formula & space group & method & electronic band gap at the r2SCAN level without SOC [eV] \\
\hline
triclinic C9H13N3O & P-1 & r²SCAN & 3.39 \\
K2CO3 & P63/mmc & r²SCAN & 4.08 \\
Ca6N2Te3 & R-3c & r²SCAN & 2.41 \\
monoclinic BeLi4F6 & Cc & r²SCAN & 8.88 \\
K3AsSe3 & P213 & r²SCAN & 2.45 \\
rhombohedral K8OBr3Cl3 & R-3m & r²SCAN & 2.34 \\
trigonal GaPbCsF6 & P312 & r²SCAN & 4.90 \\
orthorhombic ReNaKH9 & Pnma & r²SCAN & 5.91 \\
orthorhombic RaSeCl & Immm & r²SCAN & 1.51 \\
monoclinic Zr2ON2 & Cc & r²SCAN & 2.42 \\
orthorhombic niobium oxide phosphate & Pnma & r²SCAN & 2.78 \\
Cs6WP4 & P63mc & r²SCAN & 0.75 \\
monoclinic LaSeO3F & P2_1/c & r²SCAN & 4.32 \\
rhombohedral SnNa2GeBr6 & R3 & r²SCAN & 2.73 \\